formula & symmetry & theory & result \\
\hline
CuTi$_{3}$S$_{6}$ (copper titanium sulfide) & R$\bar{3}$ & DFT-r2SCAN & interband ε$_{2}$ at 3 eV 6.7; interband ε$_{2}$ at 5 eV 8.1 \\
Sc$_{4}$Ru$_{2}$ZnGa intermetallic & R$\bar{3}$m & DFT-r2SCAN & interband ε$_{2}$ at 3 eV 12; interband ε$_{2}$ at 5 eV 10 \\
LaScNi$_{2}$Si$_{4}$ (lanthanum scandium nickel silicide) & Amm2 & DFT-r2SCAN & interband ε$_{2}$ at 3 eV 14; interband ε$_{2}$ at 5 eV 11 \\
Sc$_{2}$Pt$_{4}$Al$_{3}$ intermetallic & Cmce & DFT-r2SCAN & interband ε$_{2}$ at 3 eV 12; interband ε$_{2}$ at 5 eV 8.4 \\
ZnSc4Se2S & P2/m & DFT-r2SCAN & interband ε$_{2}$ at 0.5 eV 46; interband ε$_{2}$ at 0.75 eV 28; interband ε$_{2}$ at 1 eV 24; interband ε$_{2}$ at 1.25 eV 19; interband ε$_{2}$ at 1.5 eV 15; interband ε$_{2}$ at 2 eV 10 \\
CuSbSe2 & R3m & r2SCAN+rVV10 & interband ε$_{2}$ at 3 eV 17; interband ε$_{2}$ at 5 eV 6.5 \\
LaNiCu$_{2}$Ga intermetallic & Imm2 & DFT-r2SCAN & interband ε$_{2}$ at 0.5 eV 76; interband ε$_{2}$ at 0.75 eV 66; interband ε$_{2}$ at 1 eV 43; interband ε$_{2}$ at 1.25 eV 32; interband ε$_{2}$ at 1.5 eV 22; interband ε$_{2}$ at 2 eV 17 \\
Cu$_{2}$Au$_{2}$Bi intermetallic & P4/mbm & DFT-r2SCAN & interband ε$_{2}$ at 0.5 eV 56; interband ε$_{2}$ at 0.75 eV 48; interband ε$_{2}$ at 1 eV 36; interband ε$_{2}$ at 1.25 eV 32; interband ε$_{2}$ at 1.5 eV 36; interband ε$_{2}$ at 2 eV 23 \\
MgRuSi (magnesium ruthenium silicide) & I4mm & DFT-r2SCAN & interband ε$_{2}$ at 3 eV 19; interband ε$_{2}$ at 5 eV 13 \\
NiAuSi$_{2}$ (nickel gold silicide) & P$\bar{3}$m1 & DFT-r2SCAN & interband ε$_{2}$ at 0.5 eV 31; interband ε$_{2}$ at 0.75 eV 29; interband ε$_{2}$ at 1 eV 35; interband ε$_{2}$ at 1.25 eV 23; interband ε$_{2}$ at 1.5 eV 17; interband ε$_{2}$ at 2 eV 15 \\
CaPdSn4 & Cmmm & DFT-r2SCAN & interband ε$_{2}$ at 0.5 eV 85; interband ε$_{2}$ at 0.75 eV 46; interband ε$_{2}$ at 1 eV 40; interband ε$_{2}$ at 1.25 eV 34; interband ε$_{2}$ at 1.5 eV 30; interband ε$_{2}$ at 2 eV 20 \\
Hf$_{4}$Zn$_{3}$In intermetallic & Pmmm & DFT-r2SCAN & interband ε$_{2}$ at 3 eV 13; interband ε$_{2}$ at 5 eV 8.2 \\